Zn2CaSb2 in P-3m1; LDA; unit-cell volume 119.7 Å³; number of atoms in the cell 5
B4N2PAs in Cm; MACE-MPA-0 (machine-learned potential); unit-cell volume (Z = 2) 151.8 Å³; volume per atom 9.486 Å³
GaHg2CuS4 in I-42m; PET-OMat-S (machine-learned potential); unit-cell volume 364.1 Å³; number of formula units Z 2
WVNbTi in F-43m; HSEsol+SOC; unit-cell volume (16 atoms) 246.4 Å³
CuY2NaS4 in Cmcm; PET-OMAD-S (machine-learned potential); unit-cell volume (32 atoms) 669.3 Å³
CsCl-type CoSi; r2SCAN+rVV10; unit-cell volume 20.97 Å³; number of atoms in the cell 2
WOBr2I2 in P1; r2SCAN+rVV10; unit-cell volume (12 atoms) 347.3 Å³
Sr2NiAgSn4 in Amm2; r2SCAN; unit-cell volume 417.3 Å³; number of atoms in the cell 16
Zn3AuCa4 in Pmm2; r2SCAN; unit-cell volume (8 atoms) 207.4 Å³
Hf6Zn23Si in Fm-3m; r2SCAN; unit-cell volume (Z = 4) 1817 Å³; volume per atom 15.14 Å³
TiZr3Si4O16 in C2; MACE-MPA-0+D3(BJ) (machine-learned potential); unit-cell volume 469.8 Å³; number of atoms in the cell 48; volume per atom 9.787 Å³
GdFClI in R3m; SevenNet-l3i5+D3(BJ) (machine-learned potential); unit-cell volume (hexagonal axes, Z = 3) 299.9 Å³
WSiC2 in P63mc; PET-OMat-S (machine-learned potential); unit-cell volume 93.94 Å³; number of atoms in the cell 8; volume per atom 11.74 Å³
Ta2RhNiCu2Al2 in P-4m2; HSE06; unit-cell volume 111.7 Å³; number of formula units Z 1
YEuO3 in P3m1; r2SCAN; unit-cell volume (5 atoms) 69.85 Å³; volume per atom 13.97 Å³
NbCa2N3 in C2/c; LDA; unit-cell volume (24 atoms) 355.2 Å³
rock-salt ScSe in Fm-3m; PBE; unit-cell volume 164.6 Å³; number of formula units Z 4
AgPd2Sr2 in Immm; PBEsol; unit-cell volume 236.0 Å³; number of formula units Z 2
Co3Y2Ge in P6_3/mmc; r2SCAN; unit-cell volume 197.3 Å³; number of atoms in the cell 12
Sr7CaP4 in R3m; rVV10; unit-cell volume (hexagonal axes) 1465 Å³; number of atoms in the cell 36
B2 TiNi in Pm-3m; revPBE+D3; unit-cell volume (Z = 1) 25.68 Å³
InY4N3 in P6_3/mmc; r2SCAN; unit-cell volume (Z = 2) 286.2 Å³
C40 CrSi2; MACE-MPA-0 (a learned potential that was trained on PBE), at its own relaxed structure and not DFT's; unit-cell volume (Z = 3) 107.1 Å³
BaScAgS2Se in Cmcm; r2SCAN; unit-cell volume (24 atoms) 576.6 Å³